Task: estimate the r2SCAN result for Nb₃W₆Mo₂ (space group C2/m) (with the lattice vectors of V₃W₆Mo₂).
Answer: density of electronic states g(E) within roughly 0.4 eV on either side of the Fermi level 0.407 states/eV per atom

Q: What does EV93 give for Al₂Si₂O₇ (space group P2₁/m)?
A: The ε∞ (isotropic average) is 2.876 and the directionally averaged long-wavelength refractive index is 1.696.
In experiments on Al2Si2O7 (high-pressure phase), the refractive index is 1.757 (at 589 nm, mean index, synthesised above about 100 kbar, possible OH content).

Task: estimate the r2SCAN result for ZrTi3N4 (space group Pmmm).
Answer: electron-phonon coupling parameter 0.847 and electronic mean free path at T = 300 K 3.215 nm

Task: estimate the r2SCAN+D3(BJ) result for a sheet of ScSbSe2Te (space group Cm) (2 layers) (remark: doubtful).
Answer: conduction band minimum below the vacuum level 3.8 eV